Simulation summary

Calculations on Sn2Ba in P-3m1, #164 (temperature: 300) with Boltzmann equation in PET-OMat, on a structure that the potential relaxed and DFT didn't yield a phonon ⟨Γ/ω⟩ at 300 K (MLIP, BTE) of 1.86 %, a MLIP-BTE fraction of phonon thermal conductivity arising from intermode tunneling at 300 K of 2.80 %, a four-phonon scattering fraction for heat-carrying phonons at 300 K (BTE, MLIP) of 9.8 % and a phonon mean free path at 50% cumulative lattice thermal conductivity at 300 K (BTE, machine-learning potential) of 14.8 nm.